Simulation summary

* Au7ZnIn2Sb2 (space group Fmmm), Pt_Au center (6-fold site), 1 in every 14 substituted: r2SCAN+rVV10 energy of substitution -0.7 eV
* C6H5FN2O2 (space group P21/c): r2SCAN+rVV10 hole eff. mass (22° from [101]) 1.5 m0, hole eff. mass (9° from [10−1]) 22 m0, effective mass of holes in the b direction 45 m0
* Sr2Au5Al3 (space group Ibam): r2SCAN meta-GGA ρλ figure of merit along the worst transport axis 23.8 ×10⁻¹⁶ Ω m²
* TiNi5P (space group P4/mmm): r2SCAN meta-GGA ⟨q_Bader⟩(Ti) 1.48 e, ⟨q_Bader⟩(Ni) -0.22 e, ⟨q_Bader⟩(P) -0.38 e
* Pr2Pt2In (space group P4/mbm): r2SCAN meta-GGA number of electrons in occupied 5d states per Pr atom 2.1, centroid of the occupied Pr 5d PDOS (E_F = 0) -2.75 eV, number of electrons in occupied 5d states per Pt atom 9.0, centroid of the occupied Pt 5d PDOS (E_F = 0) -3.20 eV, number of electrons in occupied 5s states per In atom 1.3, centroid of the occupied In 5s PDOS (E_F = 0) -5.54 eV
* MgIn2SnAs4 (space group I-42m), In_Mg center, growth conditions giving the lowest defect formation energy: r2SCAN+rVV10 with HSE06 band edges formation energy E_f of the defect with charge +1 for a Fermi level at the top of the valence band -0.64 eV, formation energy E_f of the defect with charge 0 for a Fermi level at the top of the valence band 0.27 eV
* silver indium sulfide (space group C2/m): r2SCAN+D3(BJ)-ATM mean clamped-ion dielectric constant 6.265, zero-frequency electronic refractive index (directional average) 2.503; vs observed: AgInS2 (chalcopyrite, I-42d): refractive index 2.5
* ZrTiSe3Te (space group Cm), at p = 1.5 GPa: PBEsol+DMFT largest paramagnetic-state d-shell local moment at long times 0.048 Bohr magnetons, max. d-shell μ_inst 1.493 Bohr magnetons, quasiparticle mass enhancement 1.079
* cubic K2Sn2O3, n-type carriers: r2SCAN + SOC maximum power factor divided by relaxation time at 300 K with a Seebeck coefficient magnitude of at least 100 μV/K 5.4 ×10¹⁰ W/(m K² s)
* kyanite (Al2SiO5): r2SCAN meta-GGA c_v at 298 K 0.748 kJ/(kg K)
* ZrRh2Li (space group P4/mmm): PET-OMat-S (machine-learned potential) bulk modulus K 138 GPa
* Na8Ga2O7 (space group P21/c), V_Na center, Wyck. 4e, frac. coords [0.16, 0.5, 0.48]: r2SCAN with HSE06 band edges (remark: further charges may be stable) unpaired-electron count n_unp at a net charge of 0 1, unpaired-electron count n_unp at a net charge of -1 0.00